| Crystal | Space group | Functional | Remark | Result |
|---|---|---|---|---|
| purple plague (AuAl₂) | - | r²SCAN | - | average frequency weighted by the Au partial VDOS 103 cm⁻¹; average frequency weighted by the Al partial VDOS 254 cm⁻¹ |
| sodium thallium silver chloride Na₂TlAgCl₆ | R3 | r2SCAN+rVV10 shifted to the HSE06 gap | - | static index of refraction (electronic only) 1.99; optical permittivity ε_opt 3.94; optical constant n at 589 nm 2.24; zero-frequency electronic birefringence Δn(0) 0.029; birefringence (λ = 589 nm) 0.089; photon energy at which the direct absorption coefficient reaches 1 μm⁻¹ 2.19 eV |
| lanthanum tungsten silicide La₂W₃Si₄ | P2₁/c | r²SCAN | - | La 5d projected DOS at the Fermi level (states/eV per La atom) 0.21; La 4f projected DOS at the Fermi level (states/eV per La atom) 0.072; W 5d projected DOS at the Fermi level (states/eV per W atom) 0.72; Si 3p projected DOS at the Fermi level (states/eV per Si atom) 0.084 |
| Y₂C/Ge (110) interface | - | r2SCAN with HSE06 band edges | this method failed its lab check | Φ_Bn 0.54 eV; Φ_Bp 0.12 eV |
| NaF (100) grown on RbLuSe₂ (112̄0), coincidence cell 2 | - | r2SCAN+rVV10 with HSE06 band edges | - | valence band lineup (NaF measured from RbLuSe₂) -5.26 eV; conduction band lineup (NaF measured from RbLuSe₂) 0.917 eV |
| barium copper cadmium arsenide Ba₃Cu₂Cd₂As₄ | P3̄m1 | HSE | - | incompressibility 51 GPa |
| manganese germanide Mn₁₃Ge₂ | P1̄ | r²SCAN | - | elastic constant C45 -10.4 GPa; elastic constant C46 -7.7 GPa; elastic constant C56 -8.8 GPa |
| cesium mercury selenide Cs₂HgSe | Fm3̄m | mTASK | - | calculated energy band gap 3.33 eV |